formula; symmetry; system; observed; method; computed bandgap [eV]
CaHgO2; R-3m, no. 166; -; -; G0W0 with spin-orbit coupling; 4.26
cubic Li3Sb; -; +1.6% axial strain along [110] at fixed cross-section; unstrained Li3Sb (β, Fm-3m): band gap = 1.25 eV; HSE06@PBE; 1.13